DFT results

Compound; Symmetry; Theory; Isochoric heat capacity (50 K) [J/(mol K)]; Isochoric heat capacity (100 K) [J/(mol K)]; Isochoric heat capacity (200 K) [J/(mol K)]; Isochoric heat capacity (298 K) [J/(mol K)]; Isochoric heat capacity (600 K) [J/(mol K)]; Isochoric heat capacity (1000 K) [J/(mol K)]; experiment
triclinic BaAl2GeS6; P1, no. 1; DFT (r2SCAN); 62; 121; 188; 216; 240; 246; -
tetragonal Y2MgCu2; P4/mbm, no. 127; DFT (r2SCAN); 47.5; 91.5; 114.5; 120.0; 123.5; 124.5; -
double perovskite Ba2YSbO6; Fm-3m; DFT (r2SCAN); 49; 107; 173; 204; 235; 244; -
hexagonal La3CuSiS7; P6_3, no. 173; DFT (r2SCAN); 72; 162; 241; 269; 290; 296; -
hexagonal LaTeF; P6_3/mmc, no. 194; DFT (r2SCAN); 27.9; 51.6; 66.9; 71.1; 73.8; 74.4; -
heidornite (Na2Ca3B5O8(SO4)2(OH)2Cl); -; DFT (r2SCAN); 86; 214; 380; 495; 676; 752; -
orthorhombic BaAu2GeS4; C222_1, no. 20; DFT (r2SCAN); 76.0; 121.6; 167.2; 183.2; 195.2; 197.6; -
Rb2Ni(SO4)2·6H2O; P21/c; r²SCAN+U; 105; 202; 322; 409; 558; 639; -
spinel CoCr2O4; Fd-3m; r²SCAN+U; 8.4; 35.7; 92.4; 126.0; 159.6; 168.7; heat capacity 157.22 J/(mol K) (298 K)
tetragonal BaSr3Bi2O; I4mm, no. 107; r²SCAN+rVV10; 89.6; 135.8; 161.7; 168.0; 172.9; 174.3; -
triclinic Ho2CuGe4O12; P-1, no. 2; DFT (r2SCAN); 63; 158; 279; 348; 431; 458; -
monoclinic Ag2HgGeS4; Pc, no. 7; DFT (r2SCAN); 76.8; 123.2; 168.8; 184.0; 195.2; 198.4; -
LaInO3; P63cm; DFT (r2SCAN); 19.5; 49.0; 87.0; 104.0; 118.5; 122.5; -
rhombohedral K2Mn3(HPO3)4; R-3m, no. 166; r²SCAN+U; 80; 202; 322; 392; 510; 568; -
Mg2Al2Te2S3; P-3m1; r²SCAN+rVV10; 54.0; 120.6; 181.8; 202.5; 218.7; 222.3; -
Hf3Nb2Ga3; P63/mcm; DFT (r2SCAN); 59.2; 131.2; 177.6; 188.8; 196.8; 198.4; -